DFT results

At the PET-MAD-S 1.6 (machine-learned potential) level, AlGaInP3 (No. 107) shows a C44 of 41.74 GPa, a Poisson's ratio (Voigt–Reuss–Hill average) of 0.264, a polycrystalline longitudinal sound velocity of 5.720 km/s, a vt (polycrystal) of 3.238 km/s and a ΘD (elastic) of 399.1 K.